At the DFT (r2SCAN) level, NaTcO(PO4) (No. 33) shows a cell volume (Z = 4) of 394.2 Å³.
According to DFT (r2SCAN), Ta2WOs (No. 225) has a conventional cell volume of 261.0 Å³ and a number of atoms in the cell of 16.
According to hybrid DFT (HSE06), KAgMnCl6 (No. 149) has a conventional cell volume (Z = 1) of 261.7 Å³.
According to DFT (PBE), V3BiSb (No. 166) has a unit cell volume (hexagonal axes) of 566.4 Å³, a number of formula units Z of 6 and a volume per atom of 18.88 Å³.
According to DFT (PBEsol), LuAgTeSe (No. 10) has a unit-cell volume of 197.4 Å³ and a number of atoms in the cell of 8.
According to DFT (r2SCAN), ZrCoAs (F-43m) has a volume of the unit cell of 195.5 Å³ and a number of formula units Z of 4.
At the vdW-DF-cx level, HfZr3Si4 (Pm) shows a volume of the conventional unit cell of 139.1 Å³ and a number of atoms in the cell of 8.
At the DFT (r2SCAN) level, Ba2ThSnO6 (C2/m) shows a unit-cell volume (Z = 2) of 324.4 Å³ and a volume per atom of 16.22 Å³.
According to hybrid DFT (HSE06), LaScZn8Ga4 (C2/m) has a cell volume V (Z = 2) of 493.3 Å³.
At the PET-MAD-S 1.6 (machine-learned potential) level, GeSiO4 (No. 3) shows a unit-cell volume of 237.7 Å³ and a number of atoms in the cell of 18.
According to DFT (PBE), Ge2TeSe (No. 160) has a cell volume V (hexagonal axes) of 312.1 Å³ and a number of formula units Z of 3.
According to r²SCAN+U, Ni2F5 (No. 65) has a conventional cell volume of 179.2 Å³ and a number of atoms in the cell of 14.
According to EAM (force field), Pt3Ti2CuAl6 (No. 65) (remark: doubtful: it relaxed to a cell whose proportions differ from the given one's by over 8%) has a cell volume of 371.2 Å³ and a number of atoms in the cell of 24.
At the DFT (PBEsol) level, HgSnAsSb (No. 160) shows a unit cell volume (hexagonal axes) of 373.3 Å³ and a number of atoms in the cell of 12.
At the DFT (r2SCAN) level, LiN3 (No. 12) shows a volume of the unit cell of 85.52 Å³ and a number of formula units Z of 2.
According to DFT (PBE), Sc6AlSnB2 (No. 225) has a conventional cell volume of 803.2 Å³, a number of formula units Z of 4 and a volume per atom of 20.08 Å³.
According to B3LYP, chalcopyrite CuInTe2 has a cell volume V of 517.8 Å³, a number of formula units Z of 4 and a volume per atom of 32.36 Å³.
At the PET-OMAD-S (machine-learned potential) level, orthorhombic-I HfO2 shows a unit cell volume (Z = 8) of 260.3 Å³.
According to DFT (LDA), RuCuAl4 (No. 65) has a unit-cell volume (12 atoms) of 163.4 Å³.
According to PET-OMat-S (machine-learned potential), Pb3CdS4 (No. 25) has a unit cell volume (Z = 1) of 209.3 Å³.
According to DFT (LDA), Mn2PdAuSb2 (No. 115) has a conventional cell volume (6 atoms) of 117.9 Å³ and a volume per atom of 19.65 Å³.
According to hybrid DFT (HSE06), Ga4InSb5 (Imm2) has a unit cell volume of 601.7 Å³ and a number of formula units Z of 2.
According to GFN1-xTB (tight binding), Cu2CdI4 (No. 42) has a unit cell volume (Z = 4) of 934.8 Å³.
At the PET-MAD-S 1.6 (machine-learned potential) level, W2MoC3Si3 (No. 107) shows a cell volume of 205.8 Å³ and a number of atoms in the cell of 18.
At the DFT (PBEsol) level, MgO (No. 186) shows a unit cell volume of 95.38 Å³, a number of atoms in the cell of 8 and a volume per atom of 11.92 Å³.
According to PET-OMat-S (machine-learned potential), InGaS2 (P21/m) has a unit-cell volume of 235.6 Å³, a number of atoms in the cell of 8 and a volume per atom of 29.45 Å³.
At the DFT (PBEsol) level, NiGeO3 (No. 155) shows a unit cell volume (hexagonal axes, 30 atoms) of 284.6 Å³ and a volume per atom of 9.485 Å³.
According to DFT (PBEsol), In2AlP3 (No. 119) has a cell volume (Z = 2) of 283.1 Å³ and a volume per atom of 23.59 Å³.
According to DFT (r2SCAN), FeB-type TiSi has a cell volume of 117.9 Å³ and a number of atoms in the cell of 8.
According to hybrid DFT (HSE06), Fr3CuAg2P2 (No. 12) has a conventional cell volume (Z = 2) of 526.9 Å³.
According to DFT (r2SCAN), ReOs3Ir3 (No. 160) has a cell volume (hexagonal axes) of 298.2 Å³ and a number of formula units Z of 3.
According to DFT (r2SCAN), CoMn8 (No. 139) (remark: not the ground state; doubtful) has a volume of the unit cell of 186.8 Å³, a number of atoms in the cell of 18 and a volume per atom of 10.38 Å³.